Calculated properties

C<sub>14</sub>H<sub>16</sub>Cl<sub>2</sub>N<sub>2</sub>O<sub>6</sub> [P-1] / rVV10 (remark: doubtful) / m<sub>h</sub>* (harmonic average over directions) 4.335 m0
calcium metagermanate wollastonite [P-1], fluorine dopant on an oxygen site, site 2i at 0.23 0.64 0.54 / r²SCAN with HSE06 band edges / E(+1/−1) - E<sub>VBM</sub> 3.51 eV / E<sub>CBM</sub> - E(+1/−1) 1.91 eV
CaBi<sub>3</sub>Ru<sub>4</sub>O<sub>14</sub> [C2] / DFT-r2SCAN / atomic volume 12.4 Å3/atom
ThO<sub>2</sub> (thorium dioxide) [Fm-3m], at 600 K / DFT-r2SCAN / heat-carrier mean free path (median) 8.5 nm / median group velocity of heat-carrying phonons 3.2 km/s / median phonon lifetime (heat-carrying modes) 3.3 ps
CrVO<sub>3</sub> [R3c] / r²SCAN+U / bulk modulus B 229 GPa
AgNiF3 [Pnma], at 300 K / r²SCAN+U / cubic force at classical thermal amplitudes (% of harmonic) 23 / 100 × τ<sub>4ph</sub>⁻¹/τ<sub>total</sub>⁻¹ for heat-carrying modes 22 / tunnelling contribution as a percentage of thermal conductivity 33
C<sub>12</sub>H<sub>8</sub>CoN<sub>4</sub>O<sub>2</sub> [P2<sub>1</sub>/c] / r²SCAN+rVV10 shifted to the HSE06 gap / index of refraction at 39° to the a-axis for a wavelength of 589 nm 1.70 / n (λ = 589 nm, E at 40° to c) 1.98 / refractive index along the b axis at 589 nm 2.03
Hf<sub>3</sub>TiC<sub>2</sub>S<sub>2</sub> [P-3m1], +2.4% biaxial strain in the (0001) plane / DFT-PBEsol (remark: doubtful: the average over energy may be far from the value at the Fermi level itself, and can even change the other way) / electronic DOS in a window of about ±0.4 eV centered on the Fermi energy 0.235 states/eV per atom
Y<sub>3</sub>InO [P6<sub>3</sub>/mmc] / DFT-r2SCAN / net spin moment 0.30 μ_B/atom
Ba<sub>2</sub>Ca(BO<sub>3</sub>)<sub>2</sub> [C2/m], vacant barium site / r²SCAN with HSE06 band edges (remark: further charges may be stable) / ZPL position for electron capture by a center of charge -1 4.22 eV / Franck-Condon shift d<sub>FC</sub> for capture of an electron by a center of charge -1 1.09 eV / mean phonon energy E<sub>ph</sub> for capture of an electron by the -1 charge state 81 meV / Huang–Rhys factor (lower bound) for electron capture in the -1 charge state 13.5 / classical electron capture barrier for charge state -1 2.24 eV / luminescence peak if a centre of charge -1 captures an electron radiatively 3.12 eV
ordered CdS<sub>0.5</sub>Te<sub>0.5</sub> [I-42d] / DFT (LDA) (remark: doubtful: it includes the strain energy of another functional's geometry) / formation energy per atom -0.48 eV per atom
Cs<sub>2</sub>KCd<sub>2</sub>Cl<sub>7</sub> [I4/mmm] / r²SCAN+rVV10 / electron effective mass for density of states calculations 0.54 m0 / electron effective density of states (Nc) at 300 K 9.9e+18 cm⁻³ / energy distance from the lowest conduction band to the next 1.18 eV / hole effective mass 2.0 m0 / hole DOS mass m<sub>dh</sub> 10 m0 / effective density of states at the valence band edge at 300 K 8e+20 cm⁻³
Gd2PIBr [P3m1] / DFT-HSE06 / computed electronic band gap 0.00 eV
La<sub>6</sub>Au<sub>2</sub>S [P2<sub>1</sub>/c] / DFT-r2SCAN / worst-axis ρ<sub>0λ</sub> 54.0 ×10⁻¹⁶ Ω m² / degree of transport spin polarisation 4 %
TiS<sub>3</sub> (titanium trisulfide) [Cmcm] / r²SCAN+rVV10 shifted to the HSE06 gap / static refractive index n(0) 3.09 / optical dielectric constant 9.56 / refractive index at 589 nm 3.06 / zero-frequency electronic birefringence Δn(0) 0.420 / birefringence Δn at 589 nm 0.796 / direct absorption onset at α = 1 μm⁻¹ 1.62 eV
Mn<sub>3</sub>Ni [Pmmn] / DFT-r2SCAN / EFG tensor eigenvalue V<sub>zz</sub> for Ni -0.68 ×10²¹ V/m² / nickel electric field gradient (EFG) asymmetry parameter 0.79 / magnitude of C<sub>Q</sub>(Ni) 2.65 MHz / highest-frequency Ni NQR line 1.46 MHz
HfF<sub>4</sub> (hafnium tetrafluoride) [C2/c], at 300 K / DFT-r2SCAN / frequency ω at which the normalized cumulative κ<sub>L</sub> of 100 nm grains reaches 50% 61 cm^-1 / frequency ω at which the normalized cumulative κ<sub>L</sub> of 100 nm grains reaches 90% 193 cm^-1
C<sub>11</sub>H<sub>9</sub>ClCuN<sub>9</sub> [P2<sub>1</sub>/m] / r²SCAN+rVV10 / C44 18.6 GPa / C55 10.2 GPa / C66 9.4 GPa / C15 -0.1 GPa / C25 -7.4 GPa / C35 -4.7 GPa
CaIrSi<sub>2</sub> [Cmcm] / DFT-r2SCAN / EFG tensor eigenvalue V<sub>zz</sub> for Ca 1.96 ×10²¹ V/m² / calcium electric field gradient (EFG) asymmetry parameter 0.11 / magnitude of C<sub>Q</sub>(Ca) 1.94 MHz / highest-frequency Ca NQR line 0.414 MHz
Y<sub>3</sub>Mg<sub>4</sub>Ag<sub>4</sub> [Immm] / DFT-r2SCAN / shortest Mg–Ag distance 2.73 Å / shortest Y–Ag distance 3.05 Å
Ti<sub>4</sub>RuRh [P4/mmm] / DFT-PBEsol / electronic DOS in a window of about ±0.2 eV centered on the Fermi energy 0.744 states/eV per atom
3R-cuprous chromite / DFT-r2SCAN / D<sub>calc</sub> 5.66 g/cm³ / energy relative to the most stable decomposition products -47 meV atom⁻¹ / atomization energy per atom 5.03 eV per atom
Rb<sub>3</sub>SbH<sub>2</sub> [P-1] / r²SCAN+rVV10 / electron effective mass at 11° from the c axis 0.32 m0 / m<sub>e</sub>* at 10° from the (010) plane normal 0.36 m0 / m<sub>e</sub>* (5° from [100]) 0.94 m0
Cu4Ge2Se3S3 [Pmm2], Pmm2 order with 50% unlike pairs / DFT-HSE06 (remark: doubtful: it includes the strain energy of another functional's geometry) / E − E(Pmm2 order, 56% unlike pairs) 106.9 meV atom⁻¹